## cubic perovskite BaBiO3
MACE-MPA-0 (machine-learned potential) results
unit-cell volume: 86.57 Å³
number of atoms in the cell: 5

## ordered VI0.75Br1.25 in Cm
BEEF-vdW results
remark: not the ground state
unit-cell volume (24 atoms): 747.5 Å³

## Hf4NbMoC5N in P1
HSE06 results
unit-cell volume: 139.7 Å³
number of formula units Z: 1

## GeO2 in P63/mmc
PBEsol results
remark: doubtful
unit-cell volume (Z = 4): 257.5 Å³
volume per atom: 21.46 Å³

## Sr2RuSnO6 in P4/mmm
PBE results
remark: not the ground state
unit-cell volume: 132.2 Å³
number of formula units Z: 1

## BaH2S4 in P21
rev-vdW-DF2 results
unit-cell volume (Z = 2): 289.5 Å³

## SiO2 in C2
r²SCAN results
unit-cell volume: 362.9 Å³
number of formula units Z: 8

## Co3Pt3Cu in Cm
PET-OMat-S (machine-learned potential) results
unit-cell volume (Z = 2): 186.1 Å³

## Pt4InBi2Te in P-6m2
r²SCAN results
unit-cell volume (8 atoms): 176.0 Å³

## GaZr2MoN5 in I-4m2
r²SCAN results
unit-cell volume: 221.9 Å³
number of formula units Z: 2

## CdAg6Al in P4/mmm
r²SCAN results
unit-cell volume (8 atoms): 138.5 Å³

## Sc2SbSe in Pnma
PET-OMat-S (machine-learned potential) results
unit-cell volume (Z = 4): 377.8 Å³
volume per atom: 23.61 Å³

## CaAg2P2 in I4/mmm
SevenNet-l3i5 (machine-learned potential) results
unit-cell volume: 191.1 Å³
number of atoms in the cell: 10

## CaNi2Ge2 in I4/mmm
LAK results
unit-cell volume (Z = 2): 169.8 Å³

## Cd2HgZnTe4 in Amm2
PBEsol results
unit-cell volume: 521.6 Å³
number of formula units Z: 2
volume per atom: 32.60 Å³

## Sc3Bi2Se in Immm
r²SCAN results
unit-cell volume (Z = 2): 298.3 Å³
volume per atom: 24.86 Å³

## Mg2AsCl in P3m1
PBEsol results
unit-cell volume: 91.43 Å³
number of formula units Z: 1

## CoSi2 in Pnnm
MACE-MPA-0 (machine-learned potential) results
unit-cell volume (Z = 2): 78.71 Å³

## Al4PAs2Sb in P-42m
SCAN+rVV10 results
unit-cell volume: 188.8 Å³
number of formula units Z: 1

## MnPdGe in P-62m
r²SCAN results
unit-cell volume: 138.5 Å³
number of formula units Z: 3

## Np2ClF6 in Immm
r2SCAN+U results
unit-cell volume: 280.4 Å³
number of atoms in the cell: 18

## Mg3Se2S in P63/mmc
r2SCAN+rVV10 results
unit-cell volume (12 atoms): 232.6 Å³
volume per atom: 19.38 Å³

## Ta2CoNi3 in R-3m
HSE06 results
unit-cell volume (hexagonal axes, Z = 3): 225.3 Å³

## Sr5InAl5 in P-6m2
r²SCAN results
unit-cell volume: 322.0 Å³
number of atoms in the cell: 11
volume per atom: 29.27 Å³

## V4InB4 in Pmmn
r²SCAN results
unit-cell volume (Z = 2): 192.1 Å³
volume per atom: 10.67 Å³

## Mn3CuAu2Sn2 in Amm2
PBE results
unit-cell volume (Z = 2): 271.5 Å³
volume per atom: 16.97 Å³

## beta-Mg3As2 in P-3m1
LDA results
unit-cell volume (Z = 1): 102.9 Å³

## MgCdZn2O4 in Amm2
r2SCAN+D3(BJ) results
unit-cell volume: 213.5 Å³
number of formula units Z: 2

## Ga2SbBr in P-6m2
LDA results
unit-cell volume: 222.4 Å³
number of formula units Z: 2

## HfZrWN3 in C2
PBE results
unit-cell volume: 136.3 Å³
number of formula units Z: 2

## HfSi2N4 in R3m
GFN1-xTB (tight binding) results
unit-cell volume (hexagonal axes, Z = 6): 424.8 Å³

## Hf2ZrTiO8 in I-42m
MACE-MPA-0 (machine-learned potential) results
unit-cell volume (24 atoms): 269.3 Å³